First-principles data

LiP3 (space group P1, triclinic) by DFT (r2SCAN) -> shear modulus of elasticity 8 GPa, modulus of elasticity 20 GPa
Sr3Co(CN)3 (space group P63/m, hexagonal) by DFT (r2SCAN) -> shear modulus of elasticity 27.9 GPa, modulus of elasticity 73.3 GPa, Poisson coefficient 0.32, crystallographic density D_x 3.78 g/cc, bulk modulus (K) 66.2 GPa, A^U 0.86
Na2B2Se7 (space group C2/c) by DFT (r2SCAN) -> shear modulus of elasticity 10.0 GPa, modulus of elasticity 25.9 GPa, Poisson coefficient 0.30, crystallographic density D_x 3.90 g/cc, bulk modulus (K) 20.0 GPa, A^U 1.9
CaBi2FeO6 (space group R3, rhombohedral) by r2SCAN+U -> shear modulus of elasticity 41.2 GPa, modulus of elasticity 110 GPa, Poisson coefficient 0.34, crystallographic density D_x 7.26 g/cc, bulk modulus (K) 108 GPa, A^U 0.29
WCr4Ga (space group F-43m, cubic) by DFT (r2SCAN) -> shear modulus of elasticity 108 GPa, modulus of elasticity 284 GPa, Poisson coefficient 0.31, crystallographic density D_x 10.1 g/cc, bulk modulus (K) 251 GPa, A^U 0.04
VWIr6 (space group P-6m2, hexagonal) by DFT (r2SCAN) -> shear modulus of elasticity 209 GPa, modulus of elasticity 527 GPa, Poisson coefficient 0.26, crystallographic density D_x 20.4 g/cc, bulk modulus (K) 366 GPa, A^U 0.07
G-phase Ta6Fe16Si7 by DFT (r2SCAN) -> shear modulus of elasticity 97.4 GPa, modulus of elasticity 250 GPa, Poisson coefficient 0.28, crystallographic density D_x 9.94 g/cc, bulk modulus (K) 193 GPa, A^U 0.01
La3ZnIn2 (space group P4/mmm) by DFT (r2SCAN) -> shear modulus of elasticity 24.8 GPa, modulus of elasticity 63.8 GPa, Poisson coefficient 0.28, crystallographic density D_x 6.69 g/cc, bulk modulus (K) 49.3 GPa, A^U 1.4
Sc4PtAu3 (space group Pmm2, orthorhombic) by DFT (r2SCAN) -> shear modulus of elasticity 19.5 GPa, modulus of elasticity 55.2 GPa, Poisson coefficient 0.42, crystallographic density D_x 10.2 g/cc, bulk modulus (K) 109 GPa, A^U 20
Li6HfZr2N6 (space group P-31m, trigonal) by DFT (r2SCAN) -> shear modulus of elasticity 124 GPa, modulus of elasticity 289 GPa
Sr3Sn5 (space group Cmcm, orthorhombic) by DFT (r2SCAN) -> shear modulus of elasticity 21 GPa, modulus of elasticity 52 GPa
wolframite-type MnReO4 by r2SCAN+U -> shear modulus of elasticity 59.7 GPa, modulus of elasticity 155 GPa, Poisson coefficient 0.30, crystallographic density D_x 7.39 g/cc, bulk modulus (K) 128 GPa, A^U 0.20
PdAu2Zn2 (space group R-3m, rhombohedral) by DFT (r2SCAN) -> shear modulus of elasticity 32.6 GPa, modulus of elasticity 90.7 GPa, Poisson coefficient 0.39, crystallographic density D_x 13.6 g/cc, bulk modulus (K) 138 GPa, A^U 5.3
Sr3Ta2O7 (space group I4/mmm, tetragonal) by DFT (r2SCAN) -> shear modulus of elasticity 77 GPa, modulus of elasticity 200 GPa
Ta3SiC2 (space group P63/mmc, hexagonal) by DFT (r2SCAN) -> shear modulus of elasticity 102 GPa, modulus of elasticity 271 GPa, Poisson coefficient 0.33, crystallographic density D_x 12.9 g/cc, bulk modulus (K) 265 GPa, A^U 1.6
AuCr2Se4 (space group Fd-3m, cubic) by DFT (r2SCAN) -> shear modulus of elasticity 18.5 GPa, modulus of elasticity 51.6 GPa, Poisson coefficient 0.39, crystallographic density D_x 6.82 g/cc, bulk modulus (K) 79.7 GPa, A^U 0.33